[r²SCAN] Ga3 Ge2 La3 Ni1 (space group No. 189): ΔE_hull = 107 meV/atom, cohesive energy per atom = 4.36 eV/atom, DOS at E_F = 0.49 per eV per atom, unenhanced Sommerfeld coefficient γ = 10.44 mJ/(mol K²), theoretical density = 6.90 g/cm³
[r²SCAN] AgTeSe2 (space group I4/mmm): ΔE_hull = 68 meV/atom, cohesive energy per atom = 2.55 eV/atom, DOS at E_F = 0.57 per eV per atom, unenhanced Sommerfeld coefficient γ = 5.40 mJ/(mol K²), theoretical density = 6.94 g/cm³, ΔH_f (incl. SOC) = 0.003 eV/atom